DFT results

According to DFT (r2SCAN), B2BaO6Zn2 in P-1, triclinic has a magnitude of C_Q(Zn) of 16.3 MHz, a frequency of the uppermost Zn NQR line of 4.33 MHz, an electric field gradient (EFG) V_zz at boron nuclei of 2.68 ×10²¹ V/m², an EFG asymmetry parameter η at the B site of 0.24, a magnitude of C_Q(B) of 2.63 MHz and a frequency of the uppermost B NQR line of 1.33 MHz. At the r2SCAN+rVV10 level, Br8Cs3Na3Pb in R-3m, rhombohedral shows a magnitude of C_Q(Na) of 0.392 MHz, a frequency of the uppermost Na NQR line of 0.220 MHz, an electric field gradient (EFG) V_zz at lead nuclei of 2.90 ×10²¹ V/m² and an EFG asymmetry parameter η at the Pb site of 0.00. At the r2SCAN+U level, HfO4V in C2/m, monoclinic shows a magnitude of C_Q(V) of 7.59 MHz and a frequency of the uppermost V NQR line of 1.58 MHz. According to DFT (r2SCAN), Mn2CoPtN in P4/mmm has a magnitude of C_Q(Co) of 39.3 MHz, a frequency of the uppermost Co NQR line of 8.35 MHz, an electric field gradient (EFG) V_zz at nitrogen nuclei of -1.05 ×10²¹ V/m², an EFG asymmetry parameter η at the N site of 0.86, a magnitude of C_Q(N) of 0.519 MHz and a frequency of the uppermost N NQR line of 0.501 MHz.